Calculated properties

Y4GaGeTe2 (P2/m) by r²SCAN+rVV10 -> energy above the convex hull 84 meV/atom, cohesive energy (E_coh) 4.94 eV per atom, total density of states (TDOS) at E_F 0.51 per eV per atom, γ_bare 9.68 mJ/(mol K²), density 5.71 g/cm^3, formation energy per atom including spin-orbit coupling -1.251 eV per atom
amorphous Co57P16Nb15B12 by r²SCAN (remark: a learned potential made the glass) -> vibrational entropy (300 K) 3.08 k_B per atom, phonon zero-point energy 47.2 meV/atom
V3Cr3Sb2 (R32) by PBEsol+DMFT -> γ 22.160 mJ/(mol K²)
PdCd2Ga (P6_3/mmc) by r²SCAN, harmonic, at constant volume -> harmonic heat capacity C_V at 298 K (r2SCAN) 96.8 J/(mol K)
Y3Ag2Al7 (R-3m) by r²SCAN -> energy above the convex hull 0.0 meV/atom, cohesive energy (E_coh) 4.10 eV per atom, total density of states (TDOS) at E_F 0.35 per eV per atom, γ_bare 9.8 mJ/(mol K²), density 4.80 g/cm^3
MoZrTiSe6 (Cm) by PBEsol+DMFT -> γ 18.891 mJ/(mol K²)
MnPt9Zn2 (P4/mmm) by r²SCAN -> energy above the convex hull 0.0 meV/atom, cohesive energy (E_coh) 5.19 eV per atom, total density of states (TDOS) at E_F 0.77 per eV per atom, γ_bare 21.7 mJ/(mol K²), density 18.13 g/cm^3, formation energy per atom including spin-orbit coupling -0.394 eV per atom
Ba2Pd6BSb (R-3m) by r²SCAN -> energy above the convex hull 34 meV/atom, cohesive energy (E_coh) 4.36 eV per atom, total density of states (TDOS) at E_F 0.44 per eV per atom, γ_bare 10.4 mJ/(mol K²), density 8.42 g/cm^3, formation energy per atom including spin-orbit coupling -0.616 eV per atom
TiRuRh2 (P4/mmm) by r²SCAN -> energy above the convex hull 80 meV/atom, cohesive energy (E_coh) 5.97 eV per atom, total density of states (TDOS) at E_F 1.10 per eV per atom, γ_bare 10.40 mJ/(mol K²), density 10.55 g/cm^3
Ti2CSe (R3m) by r²SCAN -> energy above the convex hull 46 meV/atom, cohesive energy (E_coh) 6.05 eV per atom, total density of states (TDOS) at E_F 0.17 per eV per atom, γ_bare 1.64 mJ/(mol K²), density 5.78 g/cm^3
Mg3Zn2Ga (P4/mmm) by r²SCAN -> energy above the convex hull 77 meV/atom, cohesive energy (E_coh) 1.90 eV per atom, total density of states (TDOS) at E_F 0.30 per eV per atom, γ_bare 4.20 mJ/(mol K²), density 4.25 g/cm^3
Ca3Pd8Cu (R3m) by r²SCAN -> energy above the convex hull 65 meV/atom, cohesive energy (E_coh) 4.08 eV per atom, total density of states (TDOS) at E_F 0.54 per eV per atom, γ_bare 15.2 mJ/(mol K²), density 7.92 g/cm^3
YPt2Ag (P4/mmm) by r²SCAN -> energy above the convex hull 62 meV/atom, cohesive energy (E_coh) 5.44 eV per atom, total density of states (TDOS) at E_F 0.15 per eV per atom, γ_bare 1.44 mJ/(mol K²), density 13.64 g/cm^3, formation energy per atom including spin-orbit coupling -0.813 eV per atom
Ag2Au5Al3 (C2/c) by r²SCAN -> energy above the convex hull 36 meV/atom, cohesive energy (E_coh) 3.61 eV per atom, total density of states (TDOS) at E_F 0.23 per eV per atom, γ_bare 5.4 mJ/(mol K²), density 12.63 g/cm^3, formation energy per atom including spin-orbit coupling -0.266 eV per atom
NiSbO4 (I4_1md) by PBEsol+DMFT -> γ 24.948 mJ/(mol K²)
La5Ir2In (I4/mcm) by r²SCAN -> energy above the convex hull 0.0 meV/atom, cohesive energy (E_coh) 5.22 eV per atom, total density of states (TDOS) at E_F 0.94 per eV per atom, γ_bare 17.76 mJ/(mol K²), density 8.36 g/cm^3, formation energy per atom including spin-orbit coupling -0.679 eV per atom
amorphous Fe39B25Co21Y15 by r²SCAN (remark: a learned potential made the glass) -> vibrational entropy (300 K) 3.18 k_B per atom, phonon zero-point energy 48.9 meV/atom
YFeIn5 (P4/mmm) by PBEsol+DMFT -> γ 16.296 mJ/(mol K²)
VGe2 (I4/mmm) by PBEsol+DMFT -> γ 3.657 mJ/(mol K²)
Ca2MgNpN4 (I4/mmm) by r²SCAN -> C_V at 50 K 20.0 J/(mol K), C_V at 100 K 63.2 J/(mol K), C_V at 200 K 129.6 J/(mol K), C_V at 298 K 160.0 J/(mol K), C_V at 600 K 188.0 J/(mol K), C_V at 1000 K 195.2 J/(mol K)
Rh2Sb (Pnma), (100) slab, thickness t = 5.7 Å by PBEsol+DMFT -> γ 9.165 mJ/(mol K²)
Ca6P2NS (P2_1/c) by r²SCAN -> energy above the convex hull 91 meV/atom, cohesive energy (E_coh) 4.06 eV per atom, total density of states (TDOS) at E_F 0.16 per eV per atom, γ_bare 3.7 mJ/(mol K²), density 2.46 g/cm^3
Ta3WMn2 (P4/mmm) by r²SCAN -> energy above the convex hull 57 meV/atom, cohesive energy (E_coh) 6.45 eV per atom, total density of states (TDOS) at E_F 0.67 per eV per atom, γ_bare 9.54 mJ/(mol K²), density 15.32 g/cm^3, formation energy per atom including spin-orbit coupling -0.074 eV per atom
CuPd2Sn (P4/mmm) by PET-OMAD-S (machine-learned potential) -> mean coefficient of linear thermal expansion at room temperature 15.86 ×10⁻⁶ K⁻¹, mode-averaged Grüneisen parameter at room temperature 2.745, C_P(T = 300 K) 100.24 J/(mol K), entropy at 298.15 K 156.76 J/(mol K)